Calculated properties

crystal; space group; method; result
LiMnPd14S16; Cm; DFT-r2SCAN; "cell volume V (64 atoms) 1121 Å³; volume per atom 17.51 Å³"
rutile-type zirconium oxide; -; DFT-PBEsol; cell volume V (6 atoms) 76.29 Å³
Cd3S2Se; P63mc; DFT-r2SCAN; "cell volume V 319.7 Å³; number of atoms in the cell 12; volume per atom 26.64 Å³"
Ta2Zr2CN; P3m1; SOGGA; cell volume V (6 atoms) 87.69 Å³